CuNCO (space group Cm), ε_[010] = +2.4%, uniaxial by r2SCAN+rVV10 (remark: doubtful) -> hole effective mass (harmonic mean over directions) 3.908 m_e
CdI2-type YbI2 (space group P-3m1) by r2SCAN+rVV10 (remark: 4f levels left out) -> hole effective mass (harmonic mean over directions) 0.738 m_e
Pb3HgS2Se2 (space group R3m) by r2SCAN meta-GGA -> hole effective mass (harmonic mean over directions) 0.642 m_e
Mg2SnGeAs4 (space group I-4) by r2SCAN meta-GGA -> hole effective mass (harmonic mean over directions) 0.207 m_e
RbBr (space group R3m), constrained to the RbCl lattice by SOGGA -> hole effective mass (harmonic mean over directions) 1.216 m_e
AgSeO3 (space group P2_1/m) by r2SCAN meta-GGA (remark: doubtful) -> hole effective mass (harmonic mean over directions) 3.352 m_e
Ga2Al2PAs3 (space group P3m1), ε_[0001] = +1%, uniaxial by r2SCAN meta-GGA -> hole effective mass (harmonic mean over directions) 0.230 m_e, strain energy Es 1.083 meV atom⁻¹, σ_uniaxial (tensile > 0) 1.558 GPa
hexagonal SrNiO3, ε_biax = +2.4% in the (11-20) plane, all other strains zero by r2SCAN meta-GGA (remark: doubtful) -> hole effective mass (harmonic mean over directions) 3.861 m_e